First-principles data

When LaYTe<sub>2</sub> [R3m] is calculated with r2SCAN+rVV10, the per-atom electron population of the occupied Te(5p) states is 4.4 and the barycentre of the filled part of the Te 5p band referenced to the Fermi energy is -4.10 eV.